Formula; Space group; Case; Functional; Remark; Result; experiment
2H-MoSe2; P63/mmc; at 600 K; r2SCAN+rVV10; -; "cubic forces at classical thermal displacements percent of harmonic 17; four phonon percent of heat carrying phonons scattering 4; tunnelling percent of conductivity 0.00"; -
monoclinic PdAu2Bi4; C2/m, monoclinic; -; r2SCAN+rVV10; -; states at the Fermi level 0.51 per eV per atom; -
monoclinic Ba2BiCmO6; P21/c, monoclinic; -; DFT-HSE06; -; computed least direct gap 2.62 eV; -
sillimanite (Al2SiO5); -; Vac_O center, 4c (0.0, 0.25, 0.52); DFT-HSE06; further charges may be stable; "transition level above valence band (+2/0) 3.76 eV; transition level below conduction band (+2/0) 3.31 eV"; -
monoclinic Ag2Mn3V3O12; C2/c, monoclinic; -; r2SCAN+U; -; "elastic constant (C44) 25.9 GPa; elastic constant (C55) 35.3 GPa; elastic constant (C66) 20.8 GPa; elastic constant (C15) 15.6 GPa; elastic constant (C25) -12.0 GPa; elastic constant (C35) -5.4 GPa"; -
MgPt4Zn2Ge; P4/mmm; -; DFT-r2SCAN; -; "interband ε2 (3 eV) 13; interband ε2 (5 eV) 6.7"; -
monoclinic Cu2HgSiSe2S2; C2, monoclinic; -; GW (G0W0@r2SCAN); -; "quasiparticle weight at valence top 0.70; quasiparticle weight at conduction bottom 0.77"; -
orthorhombic ZnMnTiS4; Imma, orthorhombic; -; DFT-r2SCAN; -; bulk modulus 80 GPa; -
rhombohedral Zr3NO; R-3, rhombohedral; -; MACE-MPA-0 (machine-learned potential); without LO-TO splitting; top optical phonon 495 cm-1; -
tetragonal TaMoO4; I41md, tetragonal; (100) face, 6.9 Å thick film; HISS; -; surface ionization energy 5.46 eV; -
CuSiSO2; Pmc21; -; DFT (LDA); -; "density of states within about 0.4 eV of the Fermi level 0.345 states/eV per atom; largest spin moment on one atom 0.000 μB"; -
Si2N2O; Cmc21; O on N's site next to a vacancy of N; DFT-HSE06; -; "net spin moment (charge +2) 0 μB; net spin moment (charge 0) 0 μB; net spin moment (charge -1) 1 μB; net spin moment (charge -2) 0 μB"; -
monoclinic C12H18Br4; Cc, monoclinic; Vac_H center, Wyckoff position 4a (0.39, 0.4, 0.06); r2SCAN+rVV10 with HSE06 band edges; further charges may be stable; "transition level above valence band (+1/0) 0.88 eV; transition level below conduction band (+1/0) 4.48 eV; transition level above valence band (0/-1) 3.12 eV; transition level below conduction band (0/-1) 2.23 eV"; -
monoclinic YRuO4; P21/c, monoclinic; -; derived from displacements and Berry phases for the dielectric response (r2SCAN); -; lowest polar vibration 93 cm⁻¹; -
ScGa3N4; Cm; -; DFT-r2SCAN; -; r2SCAN gap without the coupling 2.58 eV; -
Sc2Rh2Ga; Immm; -; DFT-r2SCAN; -; "field gradient Vzz (Ga) 13.9 ×10²¹ V/m²; field gradient's asymmetry (Ga) 0.65; quadrupole coupling size (Ga) 57.4 MHz; highest NQR line (Ga) 30.6 MHz"; -
Li2B10H10; P6422; electrons; r2SCAN+SOC; -; "Seebeck coefficient at 300 K (doping 1e+18 per cm³) -636 μV/K; Seebeck coefficient at 300 K (doping 1e+19 per cm³) -438 μV/K; Seebeck coefficient at 300 K (doping 1e+20 per cm³) -242 μV/K; Seebeck coefficient at 300 K (doping 1e+21 per cm³) -67 μV/K"; -
triclinic SrMg11Ni; P-1, triclinic; N_i^0 center, 26-atom cell, μi = μi(pure element); DFT-HSE06; doubtful: it includes the strain energy of another functional's geometry; defect formation energy -0.88 eV; -
Al2Hf2O7/single-layer WSe2 stack; -; -; r2SCAN with hybrid band edges; "a learned potential made the glass; this method failed its lab check"; "electron barrier 1.553 eV; hole barrier 3.326 eV"; -
Y2C2Te; I41/amd; (110) surface; r2SCAN+rVV10; -; surface energy 0.72 J/m2; -
BaCuCrSe3; P21/m; -; DFT-r2SCAN; -; volume 23.4 Å³/atom; -
cubic RhSbS; P213, cubic; (110) face, top layer S, then Rh; DFT-r2SCAN; -; surface energy 1.36 J/m2; -
Fe3Rh; P4/mmm; -; DFT-r2SCAN; -; "colour CIELAB (L*) 81; colour CIELAB (a*) 0.00; colour CIELAB (b*) 5; colour CIELAB (C*) 5"; -
zinc-blende ZnS; F-43m; -; DFT-r2SCAN; -; energy of formation -0.98 eV/atom; formation enthalpy = -49.2 kcal/mol (zinc blende, 298 K)